Computed values

We ran r²SCAN + SOC on Sr6N2Te3 (space group I4/mmm) (remark: The undoped crystal's own electrons and holes change the coefficient by 10 μV/K or more up to 10¹⁸ per cm³ at 900 K, and the second set's often at heavier doping and lower temperature too. Those values hang on the gap, and on giving electrons and holes the same relaxation time. r2SCAN usually makes a gap too narrow. HSE06 gives these bands a gap of 1.59 eV) and found that its a-axis Seebeck coefficient α_a (undoped, T = 600 K) is -333 μV/K and its a-axis Seebeck coefficient α_a (undoped, T = 900 K) is -288 μV/K.
When AuAgBaGeSe₄ (space group No. 5) is calculated with r²SCAN + SOC (remark: The undoped crystal's own electrons and holes change the coefficient by 10 μV/K or more up to 10¹⁸ per cm³ at 600 K and up to 10¹⁹ at 900 K, and the second set's often at heavier doping and lower temperature too. Those values hang on the gap, and on giving electrons and holes the same relaxation time. r2SCAN usually makes a gap too narrow. HSE06 gives these bands a gap of 0.81 eV), the Seebeck coefficient S of the undoped material at room temperature along the principal axis of lowest conductivity is -130 μV/K, the Seebeck coefficient S of the undoped material at 600 K along the principal axis of lowest conductivity is -77 μV/K and the Seebeck coefficient S of the undoped material at 900 K along the principal axis of lowest conductivity is -63 μV/K.
When perovskite CaZrS3 (space group Pnma) is calculated with r²SCAN + SOC, the a-axis Seebeck coefficient α_a (undoped, T = 900 K) is -550 μV/K and the Seebeck coefficient S_c of the undoped material at 900 K is -310 μV/K.
When SrBiCuOSe2 (space group P21/m) is calculated with r²SCAN + SOC (remark: The undoped crystal's own electrons and holes change the coefficient by 10 μV/K or more up to 10¹⁸ per cm³ at 600 K and up to 10¹⁹ at 900 K, and the second set's often at heavier doping and lower temperature too. Those values, of which some even have their sign reversed, hang on the gap, and on giving electrons and holes the same relaxation time. r2SCAN usually makes a gap too narrow. HSE06 gives these bands a gap of 1.40 eV), the intrinsic Seebeck coefficient at 600 K is -458 μV/K and the intrinsic Seebeck coefficient at 900 K is -301 μV/K.
We ran HSE06 + SOC on Ag3SbO4 (space group P4122) and found that its intrinsic Seebeck coefficient at 600 K is -715 μV/K and its intrinsic Seebeck coefficient at 900 K is -513 μV/K.
When CaBaTe₂ (space group No. 166) is calculated with r²SCAN + SOC, the intrinsic Seebeck coefficient at 900 K is -267 μV/K.
We ran HSE06 + SOC on Si₇C (space group No. 215) and found that its intrinsic Seebeck coefficient at room temperature is -45 μV/K, its intrinsic Seebeck coefficient at 600 K is 8 μV/K and its intrinsic Seebeck coefficient at 900 K is 29 μV/K.
When V₂Pd₃S₈ (space group No. 164) is calculated with HSE06 + SOC, the a-axis Seebeck coefficient α_a (undoped, T = 900 K) is -363 μV/K and the Seebeck coefficient S_c of the undoped material at 900 K is -1 μV/K.